Simulation summary

- orthorhombic SrRuO₃(100)/cubic Ta(110): r2SCAN+rVV10 work of separation 4.23 J/m², shortest distance across 2.02 Å, contact potential -0.0770 eV
- cubic BeTe(110)/tetragonal CdGeAs₂(100): r2SCAN+rVV10 work of separation 0.432 J/m², shortest distance across 2.13 Å, interface dipole -0.124 eV
- cubic RuAl(110)/trigonal Nd₂O₃(0001): r2SCAN+rVV10 (remark: this method failed a lab check: work of separation) work of separation 1.38 J/m²
- trigonal Te(101̄0)/cubic PbS(100): r2SCAN+rVV10 work of separation 0.361 J/m², shortest distance across 3.28 Å, interface dipole 0.179 eV
- cubic NiAl(110)/rhombohedral BaTiF₆(112̄0): r2SCAN+rVV10 (remark: this method failed a lab check: work of separation) work of separation 0.437 J/m²
- cubic ZnSe(110)/cubic K₂Te(111), coincidence cell 2: r2SCAN+rVV10 work of separation 0.168 J/m², shortest distance across 3.29 Å, interface dipole 0.495 eV
- hexagonal Ni₃N(0001)/cubic CsCl(110): r2SCAN+rVV10 (remark: this method failed a lab check: work of separation) work of separation 0.56 J/m²
- cubic CdSe(100)/cubic ScN(100): r2SCAN+rVV10 work of separation 0.79 J/m², shortest distance across 2.29 Å, interface dipole 0.99 eV